Mn7Sn (Fm-3m) | DFT (r2SCAN) | formation enthalpy: 0.1 eV per atom
PbFeZr(PO4)3 (R3c) | r2SCAN+U | per-atom electron population of the occupied Zr(4d) states: 1.7 | centre of gravity of the occupied Zr 4d states with respect to the top of the valence band: -4.14 eV | per-atom electron population of the occupied P(3p) states: 1.0 | centre of gravity of the occupied P 3p states with respect to the top of the valence band: -5.09 eV | per-atom electron population of the occupied O(2p) states: 5.0 | centre of gravity of the occupied O 2p states with respect to the top of the valence band: -2.85 eV
MnCoGa2 (P4/mmm) | DFT (r2SCAN) | volume-normalized absorption cross section of a small nanosphere in water (400–700 nm): 14 μm²/μm³ | volume-normalized absorption cross section of a small nanosphere in water (700–1350 nm): 7.1 μm²/μm³
η-AuSn4 (Ccce) | BEEF-vdW | formation enthalpy: 0.0 eV per atom; vs experiment: AuSn4 (η, PtSn4 type, Aea2): formation enthalpy = -0.0819 eV/atom
(100) Au8Zn2Sn surface (C2/m), d_slab = 7.1 Å | DFT (r2SCAN) | density of states within about 0.2 eV of the Fermi energy: 0.274 states/eV per atom
ZrTiMo2C4 (C2/m) | DFT-PBEsol | θ_D from elastic constants: 773.5 K
TiTa6Mo2 (C2/m) | DFT (r2SCAN) | elastic stiffness constant C46: -13.4 GPa
tetragonal CuAlSe2(110)/trigonal Si3N4(10-10) | r2SCAN+rVV10 with HSE06 band edges | valence band discontinuity ΔE_v (positive if higher in CuAlSe2): 0.674 eV | conduction band discontinuity ΔE_c (positive if higher in CuAlSe2): -3.16 eV
Pb2MgReO6 (Fm-3m) | DFT (r2SCAN) | ε_2^inter(0.5 eV): 0.41 | ε_2^inter(0.75 eV): 0.00 | ε_2^inter(1 eV): 0.00 | ε_2^inter(1.25 eV): 0.00 | ε_2^inter(1.5 eV): 0.00 | ε_2^inter(2 eV): 0.04
crystalline Ir3Ta gate on a-HfO2, with 2 O/nm² at the interface | DFT (r2SCAN) (remark: a learned potential made the glass; this method failed its lab check) | effective work function: 4.830 eV
La4Bi2SbN2 (C2/m) | r2SCAN+rVV10 | V_zz(Bi): -53.1 ×10²¹ V/m² | quadrupole asymmetry parameter for bismuth: 0.49 | size of the Bi NMR quadrupolar coupling C_Q: 542 MHz | highest ν_NQR(Bi): 88.5 MHz | V_zz(Sb): 56.8 ×10²¹ V/m² | quadrupole asymmetry parameter for antimony: 0.07
CsFe2PuCl8 (C2) | r2SCAN+U+rVV10 | E_above_hull: 108 meV atom⁻¹ | density: 3.52 g cm⁻³ | ΔE_f with SOC: -1.714 eV per atom
KScS2 (R-3m), free holes | r2SCAN+SOC | Seebeck coefficient at 900 K and a carrier concentration of 1e+18 cm⁻³: 693 μV/K | Seebeck coefficient at 900 K and a carrier concentration of 1e+19 cm⁻³: 495 μV/K | Seebeck coefficient at 900 K and a carrier concentration of 1e+20 cm⁻³: 300 μV/K | Seebeck coefficient at 900 K and a carrier concentration of 1e+21 cm⁻³: 122 μV/K
Sn3CGe2 (P-4m2) | DFT (r2SCAN) | V/N: 24 Å³/atom
Ca2Au2In3Ga (Cm) | DFT (r2SCAN) | unscreened Drude plasma frequency ħω_p: 4.53 eV | lowest unscreened intraband plasma energy over electric-field directions: 4.15 eV | lowest plasmon frequency: 11.60 eV | −Re(ε)/Im(ε) at a wavelength of 633 nm: 0.11 | solar absorptance at zero transmittance: 39 % | T_vis of a 10 nm film: 21 %
Mg3N2 (Ia-3), vacant nitrogen site, 8a (0, 0, 0), allowed μ_i giving the lowest defect ΔH_f | r2SCAN with HSE06 band edges | formation energy ΔE_f with the Fermi level at the center of the bandgap: 0.27 eV